Computed values

InGa₃Al₄As₈ in C2, monoclinic
functional: PET-MAD-S 1.6 (machine-learned potential)
unit cell volume (32 atoms): 753.3 Å³

ZnHg₃S₄ in P4̄3m, cubic
functional: SCAN+rVV10
conventional cell volume: 190.1 Å³
number of formula units Z: 1

MgAgN in F4̄3m, cubic
functional: LAK
unit-cell volume (Z = 4): 170.4 Å³

InGaZnO₄ in R3m, rhombohedral
functional: PET-OMat-S (machine-learned potential)
volume of the conventional unit cell (hexagonal axes, Z = 3): 255.7 Å³

VN in P6₃mc, hexagonal
functional: BLYP
volume of the conventional unit cell (4 atoms): 44.87 Å³

Y5ScSe3S3 in Cm
functional: PBEsol
cell volume V: 511.3 Å³
number of formula units Z: 2

TaNiCuAl in F4̄3m, cubic
functional: r2SCAN
volume of the unit cell: 214.9 Å³
number of formula units Z: 4
volume per atom: 13.43 Å³

TiZr₂O₆ in I4/mmm, tetragonal
functional: PBE
unit-cell volume: 191.2 Å³
number of atoms in the cell: 18
volume per atom: 10.62 Å³